DFT results

r²SCAN+rVV10 predicts that tetragonal Cl2Cs2F4Ir (#139) has an other spins edge below the valence band top of 0.21 eV and an other spins edge above the conduction band bottom of 1.77 eV.
r2SCAN meta-GGA predicts that double perovskite Ba2EuO6Sb has an other spins edge below the valence band top of 0.65 eV and an other spins edge above the conduction band bottom of 3.70 eV.
r²SCAN+U gives triclinic FO4PV (#2) an other spins edge below the valence band top of 0.85 eV and an other spins edge above the conduction band bottom of 0.87 eV.
r²SCAN+U+rVV10 predicts that rhombohedral BaCl6Mo (#148) has an other spins edge below the valence band top of 0.70 eV and an other spins edge above the conduction band bottom of 1.31 eV.
r2SCAN meta-GGA predicts that monoclinic O10Se2Zn2 (#14) has an other spins edge below the valence band top of 0.41 eV and an other spins edge above the conduction band bottom of 0.32 eV.
r²SCAN+rVV10 predicts that triclinic C32H26Mn2N4O10 (#2) has an other spins edge below the valence band top of 1.88 eV and an other spins edge above the conduction band bottom of 0.10 eV.